When Sn-Zn-In-O glass (cation ratio Sn:Zn:In = 56:23:21) is calculated with r²SCAN+rVV10 (remark: a learned potential made the glass), the Cahill–Pohl κ_min at 300 K is 0.92 W m⁻¹ K⁻¹, the Cahill–Pohl κ_min in the high-temperature limit is 1.0 W m⁻¹ K⁻¹, the longitudinal sound velocity v_l is 5.05 km/s and the transverse sound velocity is 2.57 km/s. We ran r²SCAN+rVV10 on amorphous C69Si31 at 2.896 g/cm³ (remark: a learned potential made the glass) and found that its Cahill–Pohl κ_min at 300 K is 1.7 W m⁻¹ K⁻¹, its Cahill–Pohl κ_min in the high-temperature limit is 3.0 W m⁻¹ K⁻¹, its longitudinal sound velocity v_l is 11.2 km/s and its transverse sound velocity is 6.63 km/s.